Calculated properties

glassy silicon-boron (60 at.% Si and 40 at.% B, 2.215 g/cm3) | r2SCAN+rVV10 (remark: a learned potential made the glass) | S_vib(300 K) 1.92 k_B per atom | vibrational zero-point energy 78.2 meV/atom
amorphous Ga30Ge30W20Zn20 oxide | r2SCAN+rVV10 (remark: a learned potential made the glass) | S_vib(300 K) 2.47 k_B per atom | vibrational zero-point energy 73.3 meV/atom
glassy Sn0.12Ge0.35S0.53 | r2SCAN+rVV10 (remark: a learned potential made the glass) | S_vib(300 K) 4.16 k_B per atom | vibrational zero-point energy 34.8 meV/atom
glassy Y0.64Hf0.36O1.68 | r2SCAN+rVV10 (remark: a learned potential made the glass) | S_vib(300 K) 2.57 k_B per atom | vibrational zero-point energy 61.7 meV/atom
glassy BH (atomic ratio B:H = 70:30, 2.133 g/cm3) | r2SCAN+rVV10 (remark: a learned potential made the glass; the glass is under strong stress; the alloy has partly unmixed) | S_vib(300 K) 0.635 k_B per atom | vibrational zero-point energy 175 meV/atom
glassy Sn0.63Ge0.27Zn0.1O1.9 | r2SCAN+rVV10 (remark: a learned potential made the glass) | S_vib(300 K) 2.37 k_B per atom | vibrational zero-point energy 70.8 meV/atom
glassy SiH (atomic ratio Si:H = 60:40, 2.170 g/cm3) | r2SCAN+rVV10 (remark: a learned potential made the glass) | S_vib(300 K) 1.76 k_B per atom | vibrational zero-point energy 122 meV/atom
glassy C-H-Si (38 at.% H and 22 at.% Si, balance C, 1.772 g/cm3) | r2SCAN+rVV10 (remark: a learned potential made the glass) | S_vib(300 K) 0.955 k_B per atom | vibrational zero-point energy 181 meV/atom
amorphous Sn62In21Ga17 oxide | r2SCAN+rVV10 (remark: a learned potential made the glass) | S_vib(300 K) 2.39 k_B per atom | vibrational zero-point energy 67.8 meV/atom
glassy Ta0.52Ba0.19La0.17Ge0.12O1.985 | r2SCAN+rVV10 (remark: a learned potential made the glass) | S_vib(300 K) 2.73 k_B per atom | vibrational zero-point energy 65.7 meV/atom
glassy Hf0.55Nb0.45O2.225 | r2SCAN+rVV10 (remark: a learned potential made the glass) | S_vib(300 K) 2.37 k_B per atom | vibrational zero-point energy 70.0 meV/atom
glassy Ga0.41In0.31Ge0.15Sn0.13O1.64 | r2SCAN+rVV10 (remark: a learned potential made the glass) | S_vib(300 K) 2.41 k_B per atom | vibrational zero-point energy 69.0 meV/atom